{"compound": "Sr2GaIrAsO3", "space_group": "P4/nmm", "system": "spin-orbit: if heavy", "method": "Eliashberg theory (on r2SCAN's linear response, with PBEsol's spin-orbit correction)", "isotropic Eliashberg Tc (r2SCAN, SOC-corrected where applicable) [K]": 4.4, "r2SCAN superconducting critical temperature from the anisotropic Eliashberg equations with any spin–orbit coupling (SOC) correction applied [K]": 4.7, "r2SCAN electron-phonon coupling constant λ including any spin-orbit correction": 0.81, "α²F-weighted log-average phonon energy from r2SCAN, including any correction for SOC [meV]": 10.6, "Sommerfeld coefficient γ (r2SCAN, SOC-corrected where applicable) [mJ/(mol K²)]": 5.36, "intrinsic London penetration depth from r²SCAN, with any correction for spin-orbit coupling [nm]": 111}
{"compound": "Y3IrAl3Sn2", "space_group": "P-62m", "method": "r2SCAN meta-GGA", "Y 4d projected DOS at the Fermi level (states/eV per Y atom)": 0.42, "Ir 5d projected DOS at the Fermi level (states/eV per Ir atom)": 0.19, "Al 3p projected DOS at the Fermi level (states/eV per Al atom)": 0.12, "Sn 5s projected DOS at the Fermi level (states/eV per Sn atom)": 0.007, "Sn 5p projected DOS at the Fermi level (states/eV per Sn atom)": 0.079}
{"compound": "Pt5BeSi2", "space_group": "P4/nmm", "method": "r2SCAN meta-GGA", "bulk elastic modulus [GPa]": 225}
{"compound": "In3Ga2P4Sb", "space_group": "Cm", "method": "N12", "harmonic average of the effective mass of holes over crystal directions [m₀]": 0.142, "mixing energy relative to In5P4Sb and Ga5P4Sb in the Cm structure [meV/atom]": 1.061}
{"compound": "silver bismuth selenide", "space_group": "R-3m", "method": "r2SCAN+SOC", "valence-band spin splitting Δv [meV]": 0.00, "spin-splitting parameter α of the valence band [eV Å]": 0.00, "spin-orbit-induced spin splitting in the conduction band [meV]": 0.00, "spin-splitting coefficient αCB [eV Å]": 0.00}
{"compound": "AgCoCl3", "space_group": "C2/c", "method": "r2SCAN+U+rVV10 shifted to the HSE06 gap", "direct optical absorption onset E_onset at 1 μm⁻¹ [eV]": 3.72, "calculated absorption threshold measured from the band-gap energy [eV]": 0.14, "direct optical absorption onset E_onset at 10 μm⁻¹ [eV]": 3.91, "α_direct at λ = 589 nm [per μm]": 0.00, "theoretical maximum power conversion efficiency of a 0.5 μm thick solar cell from direct absorption [%]": 0.5}
{"compound": "rocksalt yttrium antimonide", "space_group": "Fm-3m", "method": "r2SCAN meta-GGA", "CIELAB a* − b*": -0.4}
{"compound": "C11H18N2Sn", "space_group": "P-1", "method": "r2SCAN+rVV10", "pressure derivative of the band gap [meV/GPa]": -71.7, "calculated hydrostatic deformation potential of the gap (dE_g/dlnV) [eV]": 0.85, "calculated volume deformation potential of the minimum direct band gap [eV]": 0.85, "hydrostatic bulk modulus [GPa]": 11.9}
{"compound": "SnTiS2Se2", "space_group": "P-1", "method": "HSE06+D3(BJ)", "average DOS within approximately ±0.4 eV of the Fermi level [states/eV per atom]": 0.101}
{"compound": "Ba3Cu2Ga9", "space_group": "Immm", "method": "r2SCAN meta-GGA", "small-sphere absorption in water over the 400–700 nm range [μm²/μm³]": 14, "small-sphere absorption in water over the 700–1350 nm range [μm²/μm³]": 4.4}
{"compound": "Tl(0001) on a Ti-terminated Ti5Si3(0001) substrate", "method": "r2SCAN+rVV10", "reversible work per unit area to separate the interface into two free surfaces [J/m2]": 1.77, "adhesion work (no more than twice the surface energy of the metal) [J/m2]": 0.94, "contact angle [degrees]": 0, "interface distance d_int [Å]": 1.59}
{"compound": "silver metaphosphate", "space_group": "P21/c", "system": "V_{Ag} center", "method": "r2SCAN with HSE06 band edges", "remark": "further charges may be stable", "ZPL position for electron capture by a center of charge 0 [eV]": 2.66, "Franck–Condon shift for electron capture at charge 0 [eV]": 0.98, "average vibrational quantum for electron capture by a centre of charge 0 [meV]": 68, "classical barrier for electron capture by multiphonon emission at a center of charge 0 [eV]": 0.72, "emission maximum assuming radiative electron capture by a center of charge 0 [eV]": 1.68, "luminescence band width at 300 K for capture of an electron by the defect with charge 0 [eV]": 0.65}
{"compound": "Mg3In4Bi", "space_group": "C2/m", "method": "r2SCAN meta-GGA", "cell volume per atom [Å3/atom]": 24.6}
{"compound": "Sr2MgIn7", "space_group": "P-4m2", "method": "r2SCAN meta-GGA", "cell volume per atom [Å3/atom]": 28.5}
{"compound": "BaCa2Ga2Ge2", "space_group": "Immm", "method": "r2SCAN meta-GGA", "ε1 at 633 nm": 10, "optical dielectric constant (imaginary part, 633 nm)": 13}
{"compound": "BaSc2(P2O7)2", "space_group": "P-1", "method": "r2SCAN meta-GGA", "valence-band separation Ev1 − Ev2 [eV]": 0.00}
{"compound": "Y2PdAg", "space_group": "Fm-3m", "method": "WC", "average DOS within approximately ±0.2 eV of the Fermi level [states/eV per atom]": 0.726, "mean Fermi speed [10⁵ m/s]": 5.131, "Hill shear modulus [GPa]": 30.92, "modulus of elasticity (Hill average) [GPa]": 83.22, "C11 [GPa]": 126.3, "C12 [GPa]": 71.73}
{"compound": "glassy 86SiO2-14ZnO (mol%)", "method": "r2SCAN+rVV10", "remark": "a learned potential made the glass; this method failed its lab check; its conductivities tend to be low", "κAF at 300 K [W/m·K]": 0.879, "thermal diffusivity α at 300 K [mm²/s]": 0.509}
{"compound": "I-42d MgGeAs2(110) on P4mm BaTiO3(110)", "method": "r2SCAN+rVV10", "work per unit area to separate the interface into two free surfaces [J/m2]": 1.20, "shortest interfacial contact distance [Å]": 1.89, "interface dipole Δ [eV]": 1.64}
{"compound": "CdZnGeSe4", "space_group": "I-4", "system": "-2.4% uniaxial strain parallel to [100]", "method": "DD-RSH-CAM", "calculated bandgap [eV]": 2.13}
{"compound": "Y4TiN5", "space_group": "I4/mmm", "system": "(112) surface", "method": "r2SCAN meta-GGA", "γ_surf [J/m2]": 1.11}
{"compound": "LaPt2GaSi", "space_group": "P4/nmm", "method": "r2SCAN meta-GGA", "average partial charge on lanthanum by Bader partitioning [e]": 1.65, "average partial charge on platinum by Bader partitioning [e]": -1.45, "average partial charge on gallium by Bader partitioning [e]": 0.42, "average partial charge on silicon by Bader partitioning [e]": 0.84}
{"compound": "CsMn(NO2)3", "space_group": "R3", "method": "HSE06 hybrid DFT", "largest unsigned sphere-projected magnetic moment among manganese sites [μB]": 4.39}
{"compound": "Ca4GaSn3", "space_group": "Pmm2", "method": "r2SCAN meta-GGA", "DOS at the Fermi level (SOC included) [per eV per atom]": 0.24}